Ge4TeSe3 (Pmn21, orthorhombic) by r²SCAN -> n (E ∥ a) 6.159, refractive index for light polarized along the b axis 5.156, refractive index n_c (E ∥ c) 5.032
a-Sb0.53Te0.22S0.18Se0.07 by r2SCAN+rVV10 (remark: a learned potential made the glass) -> ρ 5.466 g/cm^3, tensile modulus 23.215 GPa, average number of nearest neighbors per atom 2.643, average bond distance 2.761 angstrom, energy of formation ΔE_f -0.050 eV per atom
C18H4Cl4As4S4 (P-1, triclinic), at 2 GPa by RS-DDH -> calculated energy gap 1.76 eV
Ge2BiSbSe5 (Cm, monoclinic), [100] axis strained uniaxially by -1% by SevenNet-0 (machine-learned potential) -> softest optical mode frequency at q = 0 (negative if unstable) -75.86 cm^-1
Bi4Te3Se3 (R3m, rhombohedral) by r2SCAN+rVV10 and r2SCAN (remark: signs depend on the cell's orientation) -> d15 -12.5 pC/N, d22 -4.1 pC/N, d31 0.6 pC/N, d33 -7.7 pC/N
indium gallium telluride InGaTe (P3m1, trigonal), uniaxial ε_[0001] = +2%, ε_⊥ = 0 by r²SCAN (remark: without LO-TO splitting) -> highest phonon wavenumber at q = 0 (without LO–TO splitting) 132 cm^-1
Ta4Nb3Mo intermetallic (P4/mmm, tetragonal) by r²SCAN -> imaginary dielectric function ε_2 (interband only) at 0.5 eV 49, imaginary dielectric function ε_2 (interband only) at 0.75 eV 16, imaginary dielectric function ε_2 (interband only) at 1 eV 11, imaginary dielectric function ε_2 (interband only) at 1.25 eV 11, imaginary dielectric function ε_2 (interband only) at 1.5 eV 12, imaginary dielectric function ε_2 (interband only) at 2 eV 14
monoclinic zirconium dioxide, N-Al pair (N_O–Al_Zr) by PBE0 (remark: Al_Zr–N_O(+4) has rearranged away from the named sites) -> transition level (4+/3+) above E_v 1.46 eV
AlSi4C4N (Pmc21, orthorhombic), interstitial Cu atom (Cu_i) by the study of a defect (r2SCAN, against HSE06's band edges, with one trapped carrier's self-interaction removed) -> defect formation energy at mid-gap under the most favorable growth conditions 5.22 eV, formation energy of interstitial Cu at mid-gap, referenced to elemental Cu 5.22 eV
lithium tellurite (Li2TeO3) (C2/c, monoclinic) by r2SCAN+rVV10 -> exfoliation energy 18.3 meV Å⁻², layer exfoliation energy (ΔE_exf) 36 meV per atom, single-layer ionization energy (IE) 5.71 eV
Mn2ZnAl (P4/mmm) by r²SCAN -> ħω_p 2.30 eV, RMS Fermi velocity 2.21 ×10⁵ m/s, ρ_0 × λ 26.3 ×10⁻¹⁶ Ω m², minimum unscreened plasma frequency 1.95 eV, highest plasma frequency ω_p in any direction 2.86 eV, ρλ along the most favorable axis 20.1 ×10⁻¹⁶ Ω m²
potassium tantalum niobium oxide K3TaNb2O9 (Pm, monoclinic), Na at the K position (Na_K) (site 3 of 3), site fraction 1/6 by HSE06 -> calculated widest DOS gap near the Fermi level E_F 3.485 eV, calculated energy of the lowest unoccupied state relative to the highest occupied state 3.485 eV
Hf4N (Pm-3m), (111) surface, ending in half a plane of N over 4 Hf by r²SCAN -> work function Φ 4.33 eV
bismuth indium sulfide Bi3InS6 (R3m, rhombohedral) by r2SCAN+rVV10 -> Λ at κ_cum/κ_L = 0.5 (r2SCAN phonon BTE, 300 K) 18.6 nm, direction-averaged phonon thermal conductivity of the isotopically pure crystal at 300 K from the Boltzmann transport equation with r2SCAN 1.45 W m⁻¹ K⁻¹, Γ_4ph/Γ_total of heat-carrying phonons at 300 K (r2SCAN, BTE) 13.9 %, phonon thermal conductivity κ_ph in the direction where it is highest, from the Boltzmann equation with r2SCAN at 300 K 1.91 W m⁻¹ K⁻¹
LaNi2O4 (I41/a) by vdW-DF -> magnetization M 0.14 μB per atom
a-S0.76As0.24 by r2SCAN+rVV10 (remark: a learned potential made the glass; this method failed its lab check; its conductivities tend to be low) -> harmonic Allen-Feldman heat conductivity at 300 K 0.167 W m⁻¹ K⁻¹, thermal diffusivity (300 K) 0.120 mm²/s
Li2CsCl2I (P21/m, monoclinic) by LDA (remark: doubtful: it includes the strain energy of another functional's geometry) -> formation energy from the elements -1.87 eV per atom
LiTaF6 (R-3), interstitial H by DD-RSH-CAM -> transition level (+/−) above E_v 9.71 eV, transition level (+/−) below E_c 3.31 eV
lanthanum zirconium sulfide La2ZrS5 (Pnma, orthorhombic), geometry: r2SCAN by G₀W₀@r2SCAN -> calculated smallest direct band-gap energy E_g,dir 2.30 eV
Tl2BeF4 (Pnma), holes by r2SCAN + SOC (remark: The holes are so heavy that they may hop rather than move in bands, which the calculation assumes) -> Seebeck coefficient α for a doping density of 1e+18/cm³ at 600 K 837 μV/K, Seebeck coefficient α for a doping density of 1e+19/cm³ at 600 K 638 μV/K, Seebeck coefficient α for a doping density of 1e+20/cm³ at 600 K 440 μV/K, Seebeck coefficient α for a doping density of 1e+21/cm³ at 600 K 240 μV/K
RaSb2Cl12 (P1) by r2SCAN+rVV10 -> distance between the nearest antimony and chlorine atoms 2.33 angstrom, distance between the nearest radium and chlorine atoms 3.39 angstrom
AlAgSiSe4 (I-4, tetragonal), P at the Si position (P_Si) by r2SCAN+rVV10 with HSE06 band edges -> full width at half maximum of the emission band at 300 K for hole capture at charge 0 0.37 eV
lead bismuth oxide PbBi2O6 (P-31m, trigonal) by HSE06 -> formation energy from the elements -0.85 eV per atom
potassium silver indium selenide K2AgIn3Se6 (C2/c, monoclinic) by PBE0 -> formation energy from the elements -0.91 eV per atom
MgSiAsP (I212121, orthorhombic), interstitial Cu atom (Cu_i) by the study of a defect (r2SCAN, against HSE06's band edges) -> defect formation energy at mid-gap under the most favorable growth conditions 1.12 eV, interstitial formation energy at mid-gap (elemental reference) 0.92 eV
P63/mmc Ti3Al(0001) on R-3c AlF3(10-11) by r2SCAN+rVV10 with HSE06 band edges (remark: this method failed a lab check: a barrier's change between two metals on one substrate) -> E_c − E_F at the interface 2.90 eV, E_F − E_v at the interface 7.84 eV
baddeleyite titanium dioxide, Y at the Ti position (Y_Ti), 12.5% Y substitution by PBEsol -> cell length a 4.886 angstrom, b lattice parameter 4.925 angstrom, unit cell dimension c 5.088 angstrom, average distance from the dopant site to its 7 nearest neighbors 2.213 angstrom, relative change in volume per atom 5.406 %
In2Rh2NbTaLi2 (R3m, rhombohedral) by r²SCAN -> magnetization M 0.00 μB per atom
HfSrTeO6 (P312, trigonal) by SevenNet-l3i5 (machine-learned potential) -> bulk modulus K 85 GPa
CrTbTeO6 (P-31c, trigonal), at a temperature of 600 K by r2SCAN+U -> phonon frequency below which 50% of the heat is carried for a grain size of 100 nm 85 cm^-1, phonon frequency below which 90% of the heat is carried for a grain size of 100 nm 327 cm^-1
magnesium titanium oxide Mg3Ti9O20 (P1, triclinic) by HSE06 -> calculated energy gap 0.83 eV
barium niobium oxide BaNb5O8 (P4/m, tetragonal) by r²SCAN -> elastic constant C16 -2.7 GPa